DFT results

## Mg7Si4O14(OH)2 (space group C2)
PBEsol, at 300 K with vibrations, on the crystal relaxed again in that results
unit cell volume (58 atoms): 549.8 Å³

## simple cubic Bi (space group Pm-3m)
r2SCAN+rVV10 results
unit cell volume (1 atom): 33.89 Å³
volume per atom: 33.89 Å³

## FeYBC (space group P4mm)
MACE-MPA-0 (machine-learned potential) results
unit cell volume (8 atoms): 97.77 Å³

## TaCu4O4 (space group P1)
r²SCAN results
unit-cell volume: 927.4 Å³
number of formula units Z: 8

## Ba2NbTiO6 (space group P4/mmm)
PET-OMat-S (machine-learned potential) results
volume of the conventional unit cell: 137.6 Å³
number of atoms in the cell: 10
volume per atom: 13.76 Å³

## LaSbTe (space group Pnma)
rev-vdW-DF2 results
volume of the unit cell (Z = 4): 371.3 Å³
volume per atom: 30.94 Å³

## Sm3Tl5 (space group Cmcm)
GGA-PBEsol results
unit cell volume (32 atoms): 853.8 Å³

## Zn3STe2 (space group P3m1)
r²SCAN results
unit cell volume (12 atoms): 305.9 Å³
volume per atom: 25.49 Å³

## alamosite (PbSiO3)
optB86b-vdW results
cell volume V: 896.4 Å³
number of atoms in the cell: 60
volume per atom: 14.94 Å³

## MgSeO4 (space group Cmcm)
GGA-PBEsol results
conventional cell volume (24 atoms): 292.4 Å³

## NbInO4 (space group Cmcm)
DFT-LDA results
cell volume (24 atoms): 338.0 Å³

## PtCdAl4 (space group C2/m)
PET-OMat-S (machine-learned potential) results
unit cell volume: 231.1 Å³
number of formula units Z: 2
volume per atom: 19.26 Å³

## Co2RuO4 (space group Imma)
GGA-PBE results
cell volume V (Z = 4): 285.5 Å³

## CuGeF6 (space group P-3)
r²SCAN results
remark: doubtful
volume of the unit cell (24 atoms): 290.3 Å³
volume per atom: 12.10 Å³

## orthorhombic InS
PET-MAD-S 1.6 (machine-learned potential) results
remark: doubtful: it relaxed to a cell whose proportions differ from the given one's by over 8%
conventional cell volume: 197.9 Å³
number of atoms in the cell: 8

## BiTlTeSe (space group C2/m)
PET-OMAD-S (machine-learned potential) results
conventional cell volume (Z = 4): 494.8 Å³
volume per atom: 30.92 Å³

## InCuRhMg (space group Pmmm)
r2SCAN+SOC results
volume of the unit cell (4 atoms): 62.61 Å³

## Al3ZnBa (space group I4mm)
r²SCAN results
unit-cell volume: 227.1 Å³
number of atoms in the cell: 10

## Al20Cr2Yb (space group Fd-3m)
r²SCAN results
conventional cell volume: 2942 Å³
number of atoms in the cell: 184
volume per atom: 15.99 Å³

## Sc2B (space group Fd-3m)
GGA-PBEsol results
unit cell volume: 969.3 Å³
number of formula units Z: 16
volume per atom: 20.19 Å³

## hexagonal BiK3 (space group P63/mmc)
revPBE results
cell volume (Z = 2): 386.1 Å³

## Cd3HgSe4 (space group P3m1)
Stillinger-Weber (force field) results
volume of the conventional unit cell: 222.3 Å³
number of atoms in the cell: 8
volume per atom: 27.79 Å³

## cubic SrSnO3 (space group Pm-3m)
r²SCAN results
cell volume V (5 atoms): 67.28 Å³

## Sr3Ga2Cu2O5Se2 (space group I4/mmm)
SevenNet-l3i5 (machine-learned potential) results
volume of the conventional unit cell (28 atoms): 433.6 Å³